DFT results

| crystal | space group | theory | result |
|---|---|---|---|
| YHfPt6 | R-3m | r²SCAN | conventional cell volume (hexagonal axes, 48 atoms) 796.8 Å³ |
| MgSnO3 | P21/m | rVV10 | cell volume V 141.5 Å³; number of formula units Z 2 |
| Y6AsSb5 | C2/m | r²SCAN | unit cell volume (Z = 2) 697.5 Å³; volume per atom 29.06 Å³ |
| Co1 Fe1 Si1 | P-62m, hexagonal | r²SCAN | unit-cell volume (9 atoms) 102.3 Å³; volume per atom 11.37 Å³ |
| Mo3 Nb2 | I4/mmm, tetragonal | optB88-vdW | unit-cell volume (Z = 2) 167.8 Å³; volume per atom 16.78 Å³ |
| Pb2 S3 Sn2 Te1 | Pmm2, orthorhombic | BEEF-vdW | volume of the unit cell 236.1 Å³; number of formula units Z 1; volume per atom 29.51 Å³ |
| UB2O6 | C2 | r²SCAN+D4 | conventional cell volume 228.4 Å³; number of formula units Z 2 |
| ZrNiSb | P63mc | r²SCAN+rVV10 | conventional cell volume (Z = 2) 108.8 Å³ |
| Ge1 Si1 | P-6m2, hexagonal | MACE-MPA-0 (machine-learned potential) | volume of the conventional unit cell 175.3 Å³; number of formula units Z 4; volume per atom 21.92 Å³ |
| Fe1 Na1 Ni2 O6 | P1, triclinic | r²SCAN | cell volume V 235.2 Å³; number of atoms in the cell 20 |
| Ni1 O6 Zn5 | C2/m, monoclinic | GGA-PBEsol | unit cell volume (Z = 2) 229.4 Å³ |
| Cu5In | C2/m | GGA-PBEsol | volume of the unit cell 154.5 Å³; number of formula units Z 2 |